AlGa<sub>3</sub>P<sub>3</sub>Sb in P3m1 by DFT (LDA) -> unit cell volume (8 atoms) 175.6 Å³
AlAsInSb in Pmm2 by DFT-PBEsol -> unit cell volume 341.7 Å³, number of formula units Z 3
Mg4PdAl in I422 by DFT (LDA) -> unit cell volume (Z = 2) 225.7 Å³
BaCaPb in Pnma by r²SCAN+rVV10 -> unit cell volume 458.3 Å³, number of atoms in the cell 12
CoLi<sub>8</sub>O<sub>6</sub> in P6<sub>3</sub>cm by r²SCAN+U -> conventional cell volume 278.1 Å³, number of formula units Z 2
In2GaAlSe6 in P-6m2 by PW91 -> unit-cell volume 253.8 Å³, number of formula units Z 1, volume per atom 25.38 Å³
Cu2HgSnS4 in I-42m by DFT-PBE -> unit-cell volume 351.7 Å³, number of formula units Z 2
NiPd<sub>2</sub>Ti in P4/mmm by HISS -> unit cell volume 53.99 Å³, number of formula units Z 1, volume per atom 13.50 Å³
Cl<sub>6</sub>CsLiTe in P312 by ωB97X -> cell volume V (9 atoms) 296.3 Å³, volume per atom 32.93 Å³
Ba<sub>2</sub>CrO<sub>6</sub>Ru in P-3m1 by r²SCAN+U -> cell volume V (Z = 1) 142.6 Å³
ZnAl2O4 in I4/mmm by DFT-PBEsol -> conventional cell volume 146.1 Å³, number of atoms in the cell 14
antifluorite Mg<sub>2</sub>Si by PET-OMAD-S (machine-learned potential) -> volume of the unit cell (12 atoms) 252.7 Å³